First-principles data

1. orthorhombic Ba₂Sr₂BiSbTe in P2₁2₁2₁, #19: a photovoltaic cell's simulation (drift-diffusion, with HSE06's gap and AMSET on r2SCAN's bands) fill factor under solar illumination 78 %, Jsc/Pin under sunlight 269 mA/W, open-circuit voltage (VOC) in sunlight 0.78 V